Computed values

With PBEsol, we obtain for Ba4Hg (I4/m, #87) a unit-cell volume of 478.8 Å³ and a number of atoms in the cell of 10.
Calculations on barium sulfite (P2_1/m, #11) with PET-OMat-S (machine-learned potential) yield a unit-cell volume (Z = 2) of 171.9 Å³ and a volume per atom of 17.19 Å³.
With PET-MAD-S 1.6 (machine-learned potential), we obtain for CaMg2Sb2 (P-3m1, #164) a unit-cell volume (Z = 1) of 142.1 Å³.
With PET-MAD-S 1.6 (machine-learned potential), we obtain for ScGaAl2N4 (Pm, #6) a unit-cell volume of 92.93 Å³ and a number of formula units Z of 1.
Calculations on mercury thiogallate (Aem2, #39) with r2SCAN yield a unit-cell volume of 638.7 Å³ and a number of atoms in the cell of 28.
Calculations on Ba3Fe2PoO5 (P4/mmm, #123) with r2SCAN yield a unit-cell volume (11 atoms) of 200.9 Å³ and a volume per atom of 18.26 Å³.
Calculations on In3S (Imm2, #44) with HSE06 (remark: doubtful: it relaxed to a cell whose proportions differ from the given one's by over 8%) yield a unit-cell volume (8 atoms) of 214.8 Å³ and a volume per atom of 26.85 Å³.
With PBE, we obtain for InGa3As2Sb2 (Cmm2) a unit-cell volume (16 atoms) of 453.4 Å³.
Calculations on Ga2Al2AsP3 (Pm) with MACE-MPA-0 (machine-learned potential) yield a unit-cell volume of 172.2 Å³ and a number of formula units Z of 1.
With PBEsol, we obtain for BaSr2Ru3O9 (P4/mmm) a unit-cell volume of 182.8 Å³ and a number of atoms in the cell of 15.
With CHGNet 0.3.0 (machine-learned potential), we obtain for bct Sn (I4/mmm) (remark: doubtful: it relaxed to a cell whose proportions differ from the given one's by over 8%) a unit-cell volume (2 atoms) of 56.46 Å³.
With r2SCAN, we obtain for antiperovskite Ca3NSb a unit-cell volume of 114.7 Å³ and a number of atoms in the cell of 5.